Computed values

NiSrF4 (space group Cmc2_1) by r2SCAN+U and HSE06 -> highest figure of merit for piezoelectric energy harvesting 25.0 GPa